Computed values

* YCu2Ga3 [P6/mmm]: r2SCAN meta-GGA unscreened plasma energy of free electrons 5.12 eV, least unscreened plasma energy over polarisations 4.97 eV, lowest plasmon 14.60 eV, plasmonic quality −ε1/ε2 at 633 nm 0.18, sunlight absorbed by an opaque piece 39 %, daylight through a 10 nm film 16 %
* orthorhombic BaO2 [Cmce, #64], holes: HSE06 with spin–orbit coupling (remark: The holes are so heavy that they may hop rather than move in bands, which the calculation assumes) Seebeck coefficient at 300 K (doping 1e+18 per cm³) 711 μV/K, Seebeck coefficient at 300 K (doping 1e+19 per cm³) 513 μV/K, Seebeck coefficient at 300 K (doping 1e+20 per cm³) 315 μV/K, Seebeck coefficient at 300 K (doping 1e+21 per cm³) 119 μV/K
* hexagonal Ti2CuAg3 [P-6m2, #187]: SCAN density of states within about 0.4 eV of the Fermi level 0.706 states/eV per atom
* monoclinic Ni3Ir [C2/m, #12]: r2SCAN with spin–orbit coupling spin magnetisation 0.68 T
* PrNdCu2O2S2 [P4mm]: r2SCAN meta-GGA electrons per atom (filled shells, O 2p) 4.8, band centre from the valence band top (filled shells, O 2p) -3.41 eV, electrons per atom (filled shells, S 3p) 4.9, band centre from the valence band top (filled shells, S 3p) -3.83 eV
* cubic AuZnGe [F-43m, #216]: rev-vdW-DF2 formation energy -0.08 eV per atom
* rhombohedral Ho3VO6 [R-3, #148]: r2SCAN meta-GGA (remark: 4f moments left out; the magnetic order is undecided) largest atomic moment 1.58 μB, magnetisation 0.18 T, lead of parallel spins over the best other order 0.0 meV per magnetic atom
* trigonal ordered Sc0.5Al2.5BN4 [P3m1, #156]: r2SCAN meta-GGA hole mass (harmonic mean over directions) 1.123 m_e
* tetragonal SrPdZnGa2 [I-4m2, #119]: r2SCAN meta-GGA resistivity times mean free path, ρλ (along c) 16.09 10⁻¹⁶ Ω m²
* orthorhombic La2Sn3Bi3 [Pmmm, #47]: r2SCAN+rVV10 width of the hyperbolic range of photon energy 0.00 eV, chroma C* 2, lightness L* 84.8, redness a* -1, yellowness b* 2, least plasma energy over polarisations 5.99 eV
* monoclinic IrSb2 [P21/c, #14]: r2SCAN+rVV10, at 300 K with vibrations volume at 300 K with vibrations by r2SCAN 22.26 Å³ per atom
* FePd2Se2 [Ibam], dilute Cu solute: r2SCAN meta-GGA (remark: it replaces Fe; with a chemical potential of -0.19 eV for the replaced atom) heat of solution from its element 0.22 eV